First-principles data

trigonal Ni$_{13}$Pt$_{11}$ (P$\bar{3}$m1, no. 164) by r2SCAN meta-GGA → volume of the unit cell (24 atoms) 316.1 Å³
cubic CSe (P2$_{1}$3, no. 198) by r2SCAN+rVV10 → volume of the unit cell (8 atoms) 227.0 Å³, volume per atom 28.38 Å³
orthorhombic Co$_{2}$Si by MACE-MPA-0 (a learned potential that was trained on PBE), at its own relaxed structure and not DFT's → volume of the unit cell 127.4 Å³, number of atoms in the cell 12
rhombohedral ScAs$_{3}$Te$_{6}$ (R3m, no. 160) by vdW-DF-cx → volume of the unit cell (hexagonal axes, 30 atoms) 829.8 Å³
orthorhombic LaNi$_{3}$Ag$_{2}$ (Cmmm, no. 65) by HSE06 hybrid DFT → volume of the unit cell 202.3 Å³, number of atoms in the cell 12, volume per atom 16.86 Å³
tetragonal PtPd$_{2}$In$_{3}$ (P4/mmm, no. 123) by SG4 → volume of the unit cell 103.2 Å³, number of atoms in the cell 6, volume per atom 17.21 Å³
tetragonal Zr$_{3}$Au$_{2}$In (P4/mmm, no. 123) by r2SCAN+rVV10+SOC → volume of the unit cell (6 atoms) 120.1 Å³
La2AlGaO6 (R-3) by DFT (PBEsol) → volume of the unit cell (hexagonal axes) 337.1 Å³, number of formula units Z 3
orthorhombic CdNiF$_{4}$ (Cmmm, no. 65) by r2SCAN+U → volume of the unit cell 157.7 Å³, number of atoms in the cell 12
monoclinic Mg$_{27}$Cd$_{8}$PoTe$_{36}$ (Pm, no. 6) by HSEsol → volume of the unit cell (72 atoms) 2413 Å³
rhombohedral CaRuO$_{3}$ (R$\bar{3}$c, no. 167) by DFT (PBEsol) → volume of the unit cell (hexagonal axes) 334.3 Å³, number of atoms in the cell 30
forsterite (Mg2SiO4) (Pnma) by rigid-ion Morse (force field) → volume of the unit cell (Z = 4) 296.4 Å³
hexagonal SrPdCu$_{4}$ (P$\bar{6}$m2, no. 187) by HSE12s → volume of the unit cell 102.3 Å³, number of atoms in the cell 6
orthorhombic Au$_{4}$CuSn$_{3}$ (Pmm2, no. 25) by DFT (PBEsol) → volume of the unit cell 167.2 Å³, number of formula units Z 1
cubic Nd$_{3}$Cu$_{3}$Sb$_{4}$ (I$\bar{4}$3d, no. 220) by r2SCAN+rVV10 → volume of the unit cell 912.4 Å³, number of formula units Z 4, volume per atom 22.81 Å³
monoclinic Mg$_{4}$Zn$_{4}$TeSe$_{7}$ (Pm, no. 6) by PET-OMat-S+D3(BJ) (machine-learned potential) → volume of the unit cell (16 atoms) 400.0 Å³
rosiaite-type NiSb$_{2}$O$_{6}$ by PET-OMat-S (machine-learned potential) → volume of the unit cell (Z = 1) 107.3 Å³
cubic KLaHfTiO$_{6}$ (F$\bar{4}$3m, no. 216) by LAK → volume of the unit cell 522.2 Å³, number of formula units Z 4, volume per atom 13.06 Å³
orthorhombic PtPdSi$_{2}$ (Pmn2$_{1}$, no. 31) by PET-OMAD-S (machine-learned potential) → volume of the unit cell 117.6 Å³, number of atoms in the cell 8
WFeB (Pnma) by r2SCAN meta-GGA → volume of the unit cell (Z = 4) 125.5 Å³, volume per atom 10.46 Å³
hexagonal W$_{2}$AlN (P6$_{3}$/mmc, no. 194) by DFT (PBE) → volume of the unit cell 103.7 Å³, number of atoms in the cell 8, volume per atom 12.97 Å³
tetragonal Be$_{4}$Te$_{3}$Se (I$\bar{4}$2m, no. 121) by HSE06 hybrid DFT → volume of the unit cell 334.6 Å³, number of formula units Z 2, volume per atom 20.91 Å³
C8H30N4O12P4 (P-1) by r2SCAN+rVV10 → volume of the unit cell (Z = 1) 444.9 Å³
hexagonal SrRh$_{3}$Pb$_{2}$ (P6mm, no. 183) by r2SCAN meta-GGA → volume of the unit cell 130.0 Å³, number of atoms in the cell 6
CuSe (P4/nmm) by r2SCAN+rVV10 → volume of the unit cell (Z = 2) 75.38 Å³
trigonal LaYO$_{3}$ (P3m1, no. 156) by SevenNet-l3i5 (machine-learned potential) → volume of the unit cell (5 atoms) 76.53 Å³
tetragonal CsMo$_{2}$Br$_{7}$ (I4$_{1}$/amd, no. 141) by r2SCAN+U+rVV10 → volume of the unit cell (Z = 4) 1219 Å³
tetragonal Ti$_{2}$Nb$_{3}$Mo$_{4}$ (I4/mmm, no. 139) by r2SCAN meta-GGA → volume of the unit cell 295.4 Å³, number of formula units Z 2
tetragonal Cr$_{4}$In (I4/m, no. 87) by r2SCAN-L (remark: not the ground state; doubtful) → volume of the unit cell 130.5 Å³, number of formula units Z 2
tetragonal W$_{8}$Al$_{3}$B (P422, no. 89) by r2SCAN meta-GGA → volume of the unit cell 174.0 Å³, number of atoms in the cell 12
AlInSb2 (P-4m2) by PET-OMAD-S+D3(BJ) (machine-learned potential) → volume of the unit cell 122.4 Å³, number of formula units Z 1, volume per atom 30.60 Å³
tetragonal HfGeO$_{4}$ (I4$_{1}$/a, no. 88) by r2SCAN meta-GGA → volume of the unit cell 247.9 Å³, number of formula units Z 4